Simulation summary

At the PBEsol level, ordered CdSe0.5Te0.5 [#115] (under uniaxial strain of -2.25% in the [001] direction) shows an energy relative to the unstrained structure of 1.166 meV/atom and a σ_uniaxial (tensile > 0) of -0.511 GPa.
According to r2SCAN, AmMg2H6 [#123] has an Am-projected spin moment magnitude from a calculation with spin-orbit coupling of 5.85 Bohr magnetons.
At the r2SCAN+rVV10 level, BaAg3Te3 [P63/m] shows a DOS(EF) of 0.60 per eV per atom.
At the r2SCAN+rVV10 with HSE06 band edges level, a LiGa (110) [Fd-3m] contact on HfO2 (100) [P4_2/nmc] (remark: this method failed a lab check: a barrier's change between two metals on one substrate) shows a Schottky barrier to the conduction band of 2.00 eV and a Schottky barrier to the valence band of 4.30 eV.
According to SevenNet-0 (machine-learned potential), BaIrAs2 [#166] (remark: doubtful: it relaxed to a cell whose proportions differ from the given one's by over 8%) has a volume per atom of 23.4 A^3/atom.
At the r2SCAN level, BaSrCa2Pd [#123] shows an Im ε_inter at ħω = 3 eV of 3.9 and an Im ε_inter at ħω = 5 eV of 2.2.
At the GAM level, Na3HCl2 [P-3m1] shows a mh* (harmonic average over directions) of 2.304 m₀, a modulus of rigidity (Hill average) of 10.16 GPa, a polycrystalline Young's modulus (Hill) of 26.38 GPa, an elastic constant C11 of 34.92 GPa and an elastic constant C12 of 18.29 GPa.
At the HSE06 level, Ba2NiC2 [#164] shows a max. abs. magnetic moment per Ba atom (within atomic spheres) of 0.12 Bohr magnetons.
At the r2SCAN+U shifted to the HSE06 gap level, FeSb(P2O7)2 [Pna21] shows an optical absorption edge at 1 μm⁻¹ (direct transitions only) of 4.25 eV, a theoretical optical absorption onset relative to Eg of 0.02 eV, an optical absorption edge at 10 μm⁻¹ (direct transitions only) of 4.39 eV, a linear absorption coefficient (direct transitions, 589 nm) of 0.00 per μm and a theoretical maximum power conversion efficiency of a 0.5 μm thick solar cell from direct absorption of 0.0 %.
According to HSE06, a vacancy on the Na sublattice (V_{Na}) in ordered K1.25Na0.75MoO4 [#1] (Wyckoff position 1a (0.34, 0.67, 0.68)) has a transition level (+/-) above Ev of 1.53 eV and a transition level (+/-) below Ec of 4.35 eV.
According to r2SCAN, Sc8Ni2Ru [C2/m] has a C11 of 117 GPa, a C12 of 63.7 GPa, a C13 of 63.9 GPa, a C22 of 126 GPa, a C23 of 61.5 GPa and a C33 of 129 GPa.
At the r2SCAN+U level, MgInVO4 [#91] shows a frequency of the highest phonon mode of 703 1/cm, a phonon band centre of 372 1/cm, an equivalent Debye temperature for the first phonon frequency moment of 713 K, a maximum phonon gap of 24 1/cm, a vibrational zero-point energy of 69.1 meV/atom and an isochoric specific heat capacity (298 K) of 0.519 J/g·K.